## SrGe2VO7 [C2]
r2SCAN+U results
magnetic moment: 0.09 μB per atom

## Sr2SI2 [P-3m1]
vdW-DF2 results
electron effective mass: 0.66 electron masses

## InIrMgTi [F$\bar{4}$3m]
r2SCAN meta-GGA results
electron effective mass: 2.40 electron masses

## BaHgO$_2$ [R$\bar{3}$m]
r2SCAN meta-GGA results
magnetic moment: 0.00 μB per atom

## AlMn$_6$V$_5$ [Immm]
r2SCAN + spin-orbit coupling results
magnetic anisotropy constant: 0.020 MJ/m³
magnetic anisotropy energy: 0.0018 meV per magnetic atom
magnetic hardness parameter: 0.52
bound on the energy product: 18 kJ/m³
spin magnetisation: 0.30 T

## Ca$_7$H$_{23}$Ni$_{20}$ [I4/mmm]
GGA-PBEsol results
density: 5.46 g/cm³

## GaInO$_4$Zn [P2/m], vacancy–silicon defect pair ($\mathrm{V_{O}}$–$\mathrm{Si_{Ga}}$), an ordered alloy
HSE06 hybrid DFT results
net spin moment (charge +3): 0 μB
net spin moment (charge +1): 0 μB

## LaP$_2$Pt$_7$Sb$_2$ [I4/mmm]
r2SCAN meta-GGA results
resistivity times mean free path along worst axis: 27.9 ×10⁻¹⁶ Ω m²